{"compound": "Cs2O", "space_group": "Fm-3m", "method": "diffusion Monte Carlo on cohesion (with LDA's fixed nodes, against r²SCAN)", "correction by diffusion Monte Carlo to the cohesive energy [eV per atom]": 0.05}
{"compound": "Ca(OH)Cl", "space_group": "P6_3mc", "method": "diffusion Monte Carlo on cohesion (with LDA's fixed nodes, against r²SCAN)", "correction by diffusion Monte Carlo to the cohesive energy [eV per atom]": -0.04}
{"compound": "NaSb3O4I2", "space_group": "Amm2", "method": "diffusion Monte Carlo on cohesion (with LDA's fixed nodes, against r²SCAN)", "correction by diffusion Monte Carlo to the cohesive energy [eV per atom]": -0.01}
{"compound": "ScBe2CN", "space_group": "P3m1", "method": "diffusion Monte Carlo on cohesion (with LDA's fixed nodes, against r²SCAN)", "correction by diffusion Monte Carlo to the cohesive energy [eV per atom]": -0.21}